DFT results

Compound & Symmetry & System & Theory & Result \\
\hline
MgPaSbO$_6$ & P$\bar{3}$1c, no. 163 & - & r²SCAN & calculated spin-orbit-corrected direct band-gap energy 3.15 eV \\
GaAs$_{0.5}$P$_{0.5}$/AlAs$_{0.5}$P$_{0.5}$ heterojunction, coherently strained to (001)-oriented GaAs & - & - & HSE06 + SOC & conduction-band offset (AlAs$_{0.5}$P$_{0.5}$ minus GaAs$_{0.5}$P$_{0.5}$) -0.410 eV; valence-band offset (GaAs$_{0.5}$P$_{0.5}$ minus AlAs$_{0.5}$P$_{0.5}$) 0.598 eV; calculated energy gap of GaAs$_{0.5}$P$_{0.5}$ 1.734 eV; calculated energy gap of AlAs$_{0.5}$P$_{0.5}$ 1.923 eV \\
AgScO$_2$(01$\bar{1}$2)/Ca$_3$GeO(121) & - & - & r2SCAN+rVV10 with HSE06 band edges & valence-band offset (AgScO$_2$ minus Ca$_3$GeO) -3.29 eV; conduction-band offset (AgScO$_2$ minus Ca$_3$GeO) -0.38 eV \\
Au2SiS3 & Pnnm & - & r2SCAN+rVV10 & per-atom electron population of the occupied Au(5d) states 9.6; centre of gravity of the occupied Au 5d states with respect to the top of the valence band -3.43 eV; per-atom electron population of the occupied Si(3p) states 2.2; per-atom electron population of the occupied S(3p) states 4.6; centre of gravity of the occupied S 3p states with respect to the top of the valence band -3.97 eV \\
Ti$_3$Si & Pm$\bar{3}$m, no. 221 & - & r²SCAN & E$_f$ -0.4 eV per atom \\
Y$_2$RhIr$_3$P$_4$ & P$\bar{4}$m2, no. 115 & - & r²SCAN & elastic constant C$_{11}$ 249 GPa; elastic constant C$_{12}$ 158 GPa; elastic constant C$_{13}$ 161 GPa; elastic constant C$_{33}$ 298 GPa; elastic constant C$_{44}$ 75.2 GPa; elastic constant C$_{66}$ 83.9 GPa \\
La$_2$CoAlO$_6$ & R$\bar{3}$, no. 148 & (11$\bar{2}$0) surface plane, 8.0 Å thick layer & MACE-MPA-0 (machine-learned potential) & surface energy 0.8 J m⁻² \\
RaSrSeTe & R3m, no. 160 & in the BaSrSeTe lattice & PBEsol & lowest ω$_{opt}$(Γ) (< 0 if imaginary) 74.45 cm-1 \\